crystal	symmetry	case	theory	BEEF-vdW energy relative to the lower-energy structure reported in its trial [meV/atom]
hP16-WB3	P63/mmc	compare: structure	BEEF-vdW against the same structure relaxed again	9